Calculated properties

## KTcF5 [C2/c, No. 15]
r2SCAN meta-GGA results
energy above hull: 18 meV/atom
cohesive energy: 4.32 eV/atom
density: 2.98 g/cm³